According to r²SCAN, BaAg2ZnAl (#44) has an Al 3p orbital occupancy per atom of 2.9 and a barycentre of the filled part of the Al 3p band referenced to the Fermi energy of -2.15 eV.

According to r²SCAN+rVV10, Rb3PbPu3Se8 (R-3m) has a Pu 5f orbital occupancy per atom of 5.1, a barycentre of the filled part of the Pu 5f band referenced to the Fermi energy of -1.47 eV, a Se 4p orbital occupancy per atom of 4.6 and a barycentre of the filled part of the Se 4p band referenced to the Fermi energy of -2.17 eV.

At the r²SCAN+rVV10 level, Th(C2O4)2·2H2O (#15) shows a Th 6d orbital occupancy per atom of 1.4, an occupied Th 6d band center relative to the valence band maximum of -4.44 eV, a Th 5f orbital occupancy per atom of 0.5, an occupied Th 5f band center relative to the valence band maximum of -2.77 eV, a H 1s orbital occupancy per atom of 0.4 and an occupied H 1s band center relative to the valence band maximum of -6.82 eV.

At the r²SCAN level, Rh6Zn5Si (#71) shows a Rh 4d orbital occupancy per atom of 8.7, a barycentre of the filled part of the Rh 4d band referenced to the Fermi energy of -2.30 eV, a Zn 3d orbital occupancy per atom of 10, a barycentre of the filled part of the Zn 3d band referenced to the Fermi energy of -6.92 eV, a Si 3p orbital occupancy per atom of 2.8 and a barycentre of the filled part of the Si 3p band referenced to the Fermi energy of -4.50 eV.